DFT results

Na2ThAu2Se4 in C2/m, monoclinic / PET-MAD-S 1.6 (machine-learned potential) / wavenumber of the lowest-lying optical phonon at the Brillouin zone centre (negative if imaginary): 43.54 1/cm
Ca2InRhO6 in P21/c, monoclinic / r2SCAN / energy above the convex hull: 45 meV/atom / E_coh: 4.95 eV per atom / ρ_calc: 5.39 g/cc
Cu3VSeS3 in R3m, rhombohedral, electrons / r²SCAN + SOC (remark: The undoped crystal's own electrons and holes change the coefficient by 10 μV/K or more up to 10¹⁹ per cm³ at 900 K, and the second set's often at heavier doping and lower temperature too. Those values, of which some even have their sign reversed, hang on the gap, and on giving electrons and holes the same relaxation time. r2SCAN usually makes a gap too narrow. HSE06 gives these bands a gap of 1.88 eV) / 300 K Seebeck coefficient when doped to 1e+18 carriers per cubic centimeter: -678 μV/K / 300 K Seebeck coefficient when doped to 1e+19 carriers per cubic centimeter: -480 μV/K / 300 K Seebeck coefficient when doped to 1e+20 carriers per cubic centimeter: -285 μV/K / 300 K Seebeck coefficient when doped to 1e+21 carriers per cubic centimeter: -116 μV/K
AgAuTe2Se2 in P2/c, monoclinic / r²SCAN+rVV10 / number of electrons in occupied 5p states per Te atom: 4.1 / occupied Te 5p band center relative to the Fermi level: -3.34 eV / number of electrons in occupied 4p states per Se atom: 4.4 / occupied Se 4p band center relative to the Fermi level: -3.57 eV